Simulation summary

Q: What does revPBE give for alpha-Ga₂O₃?
A: The conventional cell volume (hexagonal axes, 30 atoms) is 312.6 Å³.

Task: estimate the r2SCAN meta-GGA result for MgSnO3 (space group R3c).
Answer: cell volume (hexagonal axes, Z = 6) 333.6 Å³ and volume per atom 11.12 Å³

Q: What does r²SCAN+rVV10 give for FrGaSeS (space group No. 2)?
A: The conventional cell volume (Z = 2) is 262.4 Å³.

Task: estimate the HSE06 hybrid DFT result for BaSn₂O₅ (space group No. 55).
Answer: cell volume V 477.1 Å³ and number of atoms in the cell 32

Q: What does GFN1-xTB (tight binding) give for AlGa2PAs2 (space group Imm2)?
A: The volume of the conventional unit cell (Z = 2) is 272.8 Å³.

Q: What does DFT (PBEsol) give for rutile NbO₂ (space group No. 136)?
A: The volume of the unit cell (Z = 2) is 69.93 Å³.

Task: estimate the PET-OMAD-S (machine-learned potential) result for HfW₂N₃ (space group No. 164).
Answer: unit cell volume (Z = 1) 62.42 Å³

Q: What does HSE06 hybrid DFT give for InAl₅N₆ (space group No. 156)?
A: The unit-cell volume is 134.0 Å³ and the number of formula units Z is 1.